Computed values

Ta4AuGaC2 (space group P-6m2) by r2SCAN meta-GGA => principal EFG component V_zz at the Ga site -14.3 ×10²¹ V/m², EFG asymmetry (Ga) 0.00, unsigned quadrupole coupling constant (QCC) of Ga 59.2 MHz, highest pure quadrupole resonance frequency of gallium 29.6 MHz, EFG asymmetry (C) 0.00
Zn₂Ga (space group Pnma) by r2SCAN meta-GGA => principal EFG component V_zz at the Ga site -10.9 ×10²¹ V/m², EFG asymmetry (Ga) 0.24, unsigned quadrupole coupling constant (QCC) of Ga 45.1 MHz, highest pure quadrupole resonance frequency of gallium 22.8 MHz
Fr₂MnTe₂ (space group Ibam) by r2SCAN+rVV10 => principal EFG component V_zz at the Fr site -7.52 ×10²¹ V/m², EFG asymmetry (Fr) 0.40, principal EFG component V_zz at the Mn site -1.21 ×10²¹ V/m², EFG asymmetry (Mn) 0.65, unsigned quadrupole coupling constant (QCC) of Mn 9.65 MHz, highest pure quadrupole resonance frequency of manganese 2.71 MHz
Y4SnSe2S (space group Imma) by r2SCAN+rVV10 => principal EFG component V_zz at the Sn site -0.90 ×10²¹ V/m², EFG asymmetry (Sn) 0.84, principal EFG component V_zz at the S site -1.40 ×10²¹ V/m², EFG asymmetry (S) 0.92, unsigned quadrupole coupling constant (QCC) of S 2.36 MHz, highest pure quadrupole resonance frequency of sulfur 1.33 MHz
Ti₂Ni₂Cu₂InGa (space group P-4m2) by r2SCAN meta-GGA => principal EFG component V_zz at the Ni site 0.99 ×10²¹ V/m², EFG asymmetry (Ni) 0.60, unsigned quadrupole coupling constant (QCC) of Ni 3.89 MHz, highest pure quadrupole resonance frequency of nickel 2.06 MHz, principal EFG component V_zz at the Cu site 0.87 ×10²¹ V/m², EFG asymmetry (Cu) 0.74
Fe₄ZnN (space group C2/c) by r2SCAN meta-GGA => principal EFG component V_zz at the Zn site 1.69 ×10²¹ V/m², EFG asymmetry (Zn) 0.51, unsigned quadrupole coupling constant (QCC) of Zn 5.00 MHz, highest pure quadrupole resonance frequency of zinc 1.43 MHz, principal EFG component V_zz at the N site -1.33 ×10²¹ V/m², EFG asymmetry (N) 0.49
Ni₂MnS₄ (space group Imma) by r2SCAN meta-GGA => principal EFG component V_zz at the Mn site 0.43 ×10²¹ V/m², EFG asymmetry (Mn) 0.38, unsigned quadrupole coupling constant (QCC) of Mn 3.39 MHz, highest pure quadrupole resonance frequency of manganese 0.991 MHz
La₂Cu₃Au₂ (space group C2/m) by r2SCAN meta-GGA => principal EFG component V_zz at the La site -3.60 ×10²¹ V/m², unsigned quadrupole coupling constant (QCC) of La 17.9 MHz, highest pure quadrupole resonance frequency of lanthanum 3.84 MHz
Ca₃Y₅Se₈ (space group R-3m) by r2SCAN meta-GGA => principal EFG component V_zz at the Ca site 0.06 ×10²¹ V/m², EFG asymmetry (Ca) 0.78, unsigned quadrupole coupling constant (QCC) of Ca 0.058 MHz, highest pure quadrupole resonance frequency of calcium 0.012 MHz
Sc₂HfNi (space group Cmcm) by r2SCAN meta-GGA => principal EFG component V_zz at the Sc site -2.31 ×10²¹ V/m², EFG asymmetry (Sc) 0.62, unsigned quadrupole coupling constant (QCC) of Sc 12.3 MHz, highest pure quadrupole resonance frequency of scandium 2.53 MHz, principal EFG component V_zz at the Hf site 14.7 ×10²¹ V/m², EFG asymmetry (Hf) 0.90
TlSrYCl₆ (space group P-31c) by r2SCAN+rVV10 => principal EFG component V_zz at the Y site 0.57 ×10²¹ V/m², EFG asymmetry (Y) 0.00, principal EFG component V_zz at the Cl site -3.41 ×10²¹ V/m², EFG asymmetry (Cl) 0.89, unsigned quadrupole coupling constant (QCC) of Cl 6.74 MHz, highest pure quadrupole resonance frequency of chlorine 3.79 MHz
Ti₂TaRh₃ (space group P2/m) by r2SCAN meta-GGA => principal EFG component V_zz at the Ti site 1.00 ×10²¹ V/m², EFG asymmetry (Ti) 0.65, unsigned quadrupole coupling constant (QCC) of Ti 5.98 MHz, highest pure quadrupole resonance frequency of titanium 1.22 MHz, principal EFG component V_zz at the Ta site 5.04 ×10²¹ V/m², EFG asymmetry (Ta) 0.04
LiTl2AgS4 (space group I-4) by r2SCAN+rVV10 => principal EFG component V_zz at the Li site 0.023 ×10²¹ V/m², EFG asymmetry (Li) 0.00, unsigned quadrupole coupling constant (QCC) of Li 0.023 MHz, highest pure quadrupole resonance frequency of lithium 0.011 MHz, principal EFG component V_zz at the Ag site 0.50 ×10²¹ V/m², EFG asymmetry (Ag) 0.00
MgNiSi (space group P4/nmm) by r2SCAN meta-GGA => principal EFG component V_zz at the Mg site -0.92 ×10²¹ V/m², EFG asymmetry (Mg) 0.00, unsigned quadrupole coupling constant (QCC) of Mg 4.42 MHz, highest pure quadrupole resonance frequency of magnesium 1.33 MHz, principal EFG component V_zz at the Ni site 0.45 ×10²¹ V/m², EFG asymmetry (Ni) 0.00
C₇H₇AgO₃S (space group P2₁/c) by r2SCAN+rVV10 => principal EFG component V_zz at the Ag site -6.09 ×10²¹ V/m², EFG asymmetry (Ag) 0.81, principal EFG component V_zz at the S site -2.13 ×10²¹ V/m², EFG asymmetry (S) 0.61, unsigned quadrupole coupling constant (QCC) of S 3.58 MHz, highest pure quadrupole resonance frequency of sulfur 1.90 MHz
Sr₅Mg₄Ga (space group P4/mmm) by r2SCAN meta-GGA => principal EFG component V_zz at the Ga site -1.97 ×10²¹ V/m², EFG asymmetry (Ga) 0.00, unsigned quadrupole coupling constant (QCC) of Ga 8.15 MHz, highest pure quadrupole resonance frequency of gallium 4.07 MHz
Y2Pt3CuSi4 (space group P-4m2) by r2SCAN meta-GGA => principal EFG component V_zz at the Y site 3.14 ×10²¹ V/m², EFG asymmetry (Y) 0.34, principal EFG component V_zz at the Cu site -0.58 ×10²¹ V/m², EFG asymmetry (Cu) 0.00, unsigned quadrupole coupling constant (QCC) of Cu 3.09 MHz, highest pure quadrupole resonance frequency of copper 1.54 MHz
La₃Ag₂Au (space group Cmmm) by r2SCAN meta-GGA => principal EFG component V_zz at the Ag site 0.49 ×10²¹ V/m², EFG asymmetry (Ag) 0.00
CsNaCeCl₆ (space group P-31c) by r2SCAN+rVV10 => principal EFG component V_zz at the Cs site -2.99 ×10²¹ V/m², EFG asymmetry (Cs) 0.00, unsigned quadrupole coupling constant (QCC) of Cs 0.248 MHz, highest pure quadrupole resonance frequency of cesium 0.053 MHz, principal EFG component V_zz at the Na site 0.052 ×10²¹ V/m², EFG asymmetry (Na) 0.00
CsLiPdF₆ (space group P312) by r2SCAN meta-GGA => principal EFG component V_zz at the Cs site -15.6 ×10²¹ V/m², EFG asymmetry (Cs) 0.00, unsigned quadrupole coupling constant (QCC) of Cs 1.29 MHz, highest pure quadrupole resonance frequency of cesium 0.277 MHz, principal EFG component V_zz at the Li site 0.021 ×10²¹ V/m², EFG asymmetry (Li) 0.00
Zr₂Rh₃Si (space group R-3m) by r2SCAN meta-GGA => principal EFG component V_zz at the Zr site 5.17 ×10²¹ V/m², EFG asymmetry (Zr) 0.00, unsigned quadrupole coupling constant (QCC) of Zr 22.0 MHz, highest pure quadrupole resonance frequency of zirconium 6.60 MHz, principal EFG component V_zz at the Rh site -4.77 ×10²¹ V/m², EFG asymmetry (Rh) 0.29
Cu₂MgRh₄S₈ (space group R-3m) by r2SCAN meta-GGA => principal EFG component V_zz at the Cu site -2.06 ×10²¹ V/m², EFG asymmetry (Cu) 0.00, unsigned quadrupole coupling constant (QCC) of Cu 10.9 MHz, highest pure quadrupole resonance frequency of copper 5.47 MHz, principal EFG component V_zz at the Mg site -1.82 ×10²¹ V/m², EFG asymmetry (Mg) 0.00
MgMn2(PO4)2F2 (space group P-1) by r2SCAN+U => principal EFG component V_zz at the Mg site -1.17 ×10²¹ V/m², EFG asymmetry (Mg) 0.69, unsigned quadrupole coupling constant (QCC) of Mg 5.64 MHz, highest pure quadrupole resonance frequency of magnesium 1.57 MHz, principal EFG component V_zz at the P site -2.81 ×10²¹ V/m², EFG asymmetry (P) 0.59
Cs2UBr2Cl4 (space group I4/mmm) by r2SCAN+U => principal EFG component V_zz at the Cs site 1.34 ×10²¹ V/m², EFG asymmetry (Cs) 0.00, unsigned quadrupole coupling constant (QCC) of Cs 0.112 MHz, highest pure quadrupole resonance frequency of cesium 0.024 MHz, principal EFG component V_zz at the Br site 6.00 ×10²¹ V/m², EFG asymmetry (Br) 0.00